First-principles data

Task: estimate the SOGGA result for RaAs2O6 in P-31m (+2.4% uniaxial strain along [1-100], other dimensions held).
Answer: calculated band gap 3.0 eV